Computed values

La2RhCuAs2O2 (P-4m2, No. 115) (at 300 K) was studied in r2SCAN meta-GGA (remark: metallic, and in good metals electrons carry most of the heat; the lattice part leaves out scattering by electrons, so may be too high), where its phononic part of the thermal conductivity for heat flow along the crystallographic a axis equals 3.1 W m⁻¹ K⁻¹, its lattice thermal conductivity along the b axis equals 3.1 W m⁻¹ K⁻¹ and its lattice thermal conductivity along [001] equals 0.68 W m⁻¹ K⁻¹. Within r2SCAN+rVV10, Ag2MgP2S6 (C2/c, No. 15) (at 300 K) is found to have a phononic part of the thermal conductivity for heat flow along the crystallographic a axis of 2.1 W m⁻¹ K⁻¹, a lattice thermal conductivity along the b axis of 1.8 W m⁻¹ K⁻¹ and a lattice thermal conductivity along [001] of 0.61 W m⁻¹ K⁻¹. Within r2SCAN+rVV10, ordered Mg0.2Cd0.8S (I-4, No. 82) (at 300 K) is found to have a phononic part of the thermal conductivity for heat flow along the crystallographic a axis of 7.2 W m⁻¹ K⁻¹, a lattice thermal conductivity along the b axis of 7.2 W m⁻¹ K⁻¹ and a lattice thermal conductivity along [001] of 5.8 W m⁻¹ K⁻¹. RhPSe (P213) (at 600 K) was studied in r2SCAN meta-GGA, where its lattice component of thermal conductivity (κl) equals 16 W m⁻¹ K⁻¹, its isotopically pure lattice thermal conductivity equals 17 W m⁻¹ K⁻¹, its lattice thermal conductivity κL for 100 nm grains equals 9.8 W m⁻¹ K⁻¹, its lattice contribution to the thermal diffusivity equals 6.7 mm²/s, its CV equals 2.43 MJ/(m³ K) and its heat-capacity-weighted anharmonic linewidth-to-frequency ratio in percent equals 0.59. Within r2SCAN meta-GGA, Zr3O3N2 (Cm, No. 8) (at 300 K) is found to have a lattice component of thermal conductivity (κl) of 13 W m⁻¹ K⁻¹, an isotopically pure lattice thermal conductivity of 14 W m⁻¹ K⁻¹, a lattice thermal conductivity κL for 100 nm grains of 7.2 W m⁻¹ K⁻¹, a lattice contribution to the thermal diffusivity of 6.2 mm²/s, a CV of 2.18 MJ/(m³ K) and a heat-capacity-weighted anharmonic linewidth-to-frequency ratio in percent of 1.7. barium phosphide (BaP15) (P-1, No. 2) (at 300 K) was studied in r2SCAN+rVV10 (remark: metallic, and in good metals electrons carry most of the heat; the lattice part leaves out scattering by electrons, so may be too high), where its phononic part of the thermal conductivity for heat flow along the crystallographic a axis equals 2.4 W m⁻¹ K⁻¹, its lattice thermal conductivity along the b axis equals 3.9 W m⁻¹ K⁻¹ and its lattice thermal conductivity along [001] equals 1.4 W m⁻¹ K⁻¹. Within r2SCAN meta-GGA, K2Ag2GeS4 (Fddd) (at 300 K) is found to have a phononic part of the thermal conductivity for heat flow along the crystallographic a axis of 0.85 W m⁻¹ K⁻¹, a lattice thermal conductivity along the b axis of 0.40 W m⁻¹ K⁻¹ and a lattice thermal conductivity along [001] of 0.60 W m⁻¹ K⁻¹. beryllium indium sulfide (BeIn2S4) (I-42m, No. 121) (at 300 K) was studied in r2SCAN meta-GGA, where its phononic part of the thermal conductivity for heat flow along the crystallographic a axis equals 11 W m⁻¹ K⁻¹, its lattice thermal conductivity along the b axis equals 11 W m⁻¹ K⁻¹ and its lattice thermal conductivity along [001] equals 11 W m⁻¹ K⁻¹. CsIO3 (Pmn21, No. 31) (at 300 K) was studied in r2SCAN meta-GGA, where its phononic part of the thermal conductivity for heat flow along the crystallographic a axis equals 0.96 W m⁻¹ K⁻¹, its lattice thermal conductivity along the b axis equals 0.93 W m⁻¹ K⁻¹ and its lattice thermal conductivity along [001] equals 0.81 W m⁻¹ K⁻¹. lanthanum indium oxide (LaInO3) (P63cm, No. 185) (at 600 K) was studied in r2SCAN meta-GGA, where its phononic part of the thermal conductivity for heat flow along the crystallographic a axis equals 5.5 W m⁻¹ K⁻¹, its lattice thermal conductivity along the b axis equals 5.5 W m⁻¹ K⁻¹ and its lattice thermal conductivity along [001] equals 5.9 W m⁻¹ K⁻¹. potassium zinc telluride (K2ZnTe2) (Ibam, No. 72) (at 300 K) was studied in r2SCAN+rVV10, where its phononic part of the thermal conductivity for heat flow along the crystallographic a axis equals 0.96 W m⁻¹ K⁻¹, its lattice thermal conductivity along the b axis equals 0.76 W m⁻¹ K⁻¹ and its lattice thermal conductivity along [001] equals 1.6 W m⁻¹ K⁻¹. magnesium zirconium oxide (MgZr4O9) (C2/m, No. 12) (at 300 K) was studied in r2SCAN meta-GGA, where its lattice component of thermal conductivity (κl) equals 6.5 W m⁻¹ K⁻¹, its isotopically pure lattice thermal conductivity equals 6.6 W m⁻¹ K⁻¹, its lattice thermal conductivity κL for 100 nm grains equals 4.9 W m⁻¹ K⁻¹, its lattice contribution to the thermal diffusivity equals 2.5 mm²/s, its CV equals 2.63 MJ/(m³ K) and its heat-capacity-weighted anharmonic linewidth-to-frequency ratio in percent equals 2.5. Within r2SCAN meta-GGA, β-LaB5O9 (at 600 K) is found to have a phononic part of the thermal conductivity for heat flow along the crystallographic a axis of 2.8 W m⁻¹ K⁻¹, a lattice thermal conductivity along the b axis of 1.8 W m⁻¹ K⁻¹ and a lattice thermal conductivity along [001] of 2.6 W m⁻¹ K⁻¹. Within r2SCAN meta-GGA, calcium magnesium neptunium nitride (Ca2MgNpN4) (I4/mmm, No. 139) (at 300 K) is found to have a phononic part of the thermal conductivity for heat flow along the crystallographic a axis of 10 W m⁻¹ K⁻¹, a lattice thermal conductivity along the b axis of 10 W m⁻¹ K⁻¹ and a lattice thermal conductivity along [001] of 9.2 W m⁻¹ K⁻¹. Within r2SCAN+rVV10, rubidium sulfide (Rb2S2) (P-62m, No. 189) (at 300 K) is found to have a phononic part of the thermal conductivity for heat flow along the crystallographic a axis of 1.2 W m⁻¹ K⁻¹, a lattice thermal conductivity along the b axis of 1.2 W m⁻¹ K⁻¹ and a lattice thermal conductivity along [001] of 0.98 W m⁻¹ K⁻¹. Within r2SCAN meta-GGA, SrRh2(P2O7)2 (P-1) (at 300 K) is found to have a lattice component of thermal conductivity (κl) of 3.2 W m⁻¹ K⁻¹, an isotopically pure lattice thermal conductivity of 3.2 W m⁻¹ K⁻¹, a lattice thermal conductivity κL for 100 nm grains of 2.5 W m⁻¹ K⁻¹, a lattice contribution to the thermal diffusivity of 1.5 mm²/s, a CV of 2.21 MJ/(m³ K) and a heat-capacity-weighted anharmonic linewidth-to-frequency ratio in percent of 2.1. Within r2SCAN meta-GGA, ordered MgSiAs0.5P1.5 (C2, No. 5) (at 300 K) is found to have a phononic part of the thermal conductivity for heat flow along the crystallographic a axis of 19 W m⁻¹ K⁻¹, a lattice thermal conductivity along the b axis of 18 W m⁻¹ K⁻¹ and a lattice thermal conductivity along [001] of 21 W m⁻¹ K⁻¹. Within r2SCAN meta-GGA, NbO(PO4) (P4/n) (at 300 K) is found to have a phononic part of the thermal conductivity for heat flow along the crystallographic a axis of 12 W m⁻¹ K⁻¹, a lattice thermal conductivity along the b axis of 12 W m⁻¹ K⁻¹ and a lattice thermal conductivity along [001] of 6.4 W m⁻¹ K⁻¹. Within r2SCAN+U, nickel molybdenum oxide (NiMoO4) (Cmcm, No. 63) (at 300 K) is found to have a lattice component of thermal conductivity (κl) of 9.6 W m⁻¹ K⁻¹, an isotopically pure lattice thermal conductivity of 9.8 W m⁻¹ K⁻¹, a lattice thermal conductivity κL for 100 nm grains of 6.1 W m⁻¹ K⁻¹, a lattice contribution to the thermal diffusivity of 4.0 mm²/s, a CV of 2.43 MJ/(m³ K) and a heat-capacity-weighted anharmonic linewidth-to-frequency ratio in percent of 1.6. Within r2SCAN meta-GGA, lanthanum phosphide (LaP5) (P21/m, No. 11) (at 600 K) is found to have a lattice component of thermal conductivity (κl) of 1.3 W m⁻¹ K⁻¹, an isotopically pure lattice thermal conductivity of 1.3 W m⁻¹ K⁻¹, a lattice thermal conductivity κL for 100 nm grains of 1.1 W m⁻¹ K⁻¹, a lattice contribution to the thermal diffusivity of 0.71 mm²/s, a CV of 1.82 MJ/(m³ K) and a heat-capacity-weighted anharmonic linewidth-to-frequency ratio in percent of 3.7. triclinic WO3 (P-1) (at 600 K) was studied in r2SCAN meta-GGA, where its lattice component of thermal conductivity (κl) equals 3.9 W m⁻¹ K⁻¹, its isotopically pure lattice thermal conductivity equals 3.9 W m⁻¹ K⁻¹, its lattice thermal conductivity κL for 100 nm grains equals 3.6 W m⁻¹ K⁻¹, its lattice contribution to the thermal diffusivity equals 1.4 mm²/s, its CV equals 2.79 MJ/(m³ K) and its heat-capacity-weighted anharmonic linewidth-to-frequency ratio in percent equals 4.0. Within r2SCAN+U, orthorhombic CrVO4 (Cmcm, No. 63) (at 300 K) is found to have a lattice component of thermal conductivity (κl) of 28 W m⁻¹ K⁻¹, an isotopically pure lattice thermal conductivity of 28 W m⁻¹ K⁻¹, a lattice thermal conductivity κL for 100 nm grains of 15 W m⁻¹ K⁻¹, a lattice contribution to the thermal diffusivity of 11 mm²/s, a CV of 2.54 MJ/(m³ K) and a heat-capacity-weighted anharmonic linewidth-to-frequency ratio in percent of 0.64. zinc beryllium selenide (ZnBeSe2) (I-42d, No. 122) (at 600 K) was studied in r2SCAN meta-GGA, where its phononic part of the thermal conductivity for heat flow along the crystallographic a axis equals 7.9 W m⁻¹ K⁻¹, its lattice thermal conductivity along the b axis equals 7.9 W m⁻¹ K⁻¹ and its lattice thermal conductivity along [001] equals 8.0 W m⁻¹ K⁻¹. BaGaGeH (P3m1, No. 156) (at 300 K) was studied in r2SCAN meta-GGA, where its phononic part of the thermal conductivity for heat flow along the crystallographic a axis equals 8.0 W m⁻¹ K⁻¹, its lattice thermal conductivity along the b axis equals 8.0 W m⁻¹ K⁻¹ and its lattice thermal conductivity along [001] equals 5.6 W m⁻¹ K⁻¹.